Simulation summary

| crystal | symmetry | system | functional | result |
|---|---|---|---|---|
| Mn3CoP3 | Cmc21 | - | r2SCAN+rVV10 | mean atomic volume 13.2 A^3/atom |
| TaSiP | P4/nmm, No. 129 | - | GAM | softest optical mode frequency at q = 0 (negative if unstable) 81.52 cm⁻¹ |
| PtPd$_2$ | P$\bar{3}$m1, No. 164 | (0001) plane strained biaxially by +3% | r²SCAN | mean atomic volume 15.4 A^3/atom |
| YMgGe | Pnma, No. 62 | - | r²SCAN | density of states at the Fermi energy 0.45 per eV per atom |